{"compound": "tetragonal copper mercury aluminum sulfide CuHg₂AlS₄", "space_group": "I-4", "system": "self-trapped electron", "method": "r2SCAN meta-GGA", "remark": "no self-trapped carrier was found", "E_ST [eV]": 0.00}
{"compound": "alpha-quartz-type boron arsenate", "system": "self-trapped electron", "method": "r2SCAN meta-GGA", "E_ST [eV]": 1.42, "energy level below the conduction band minimum [eV]": 3.61, "structural distortion energy ΔE_dist [eV]": 2.19}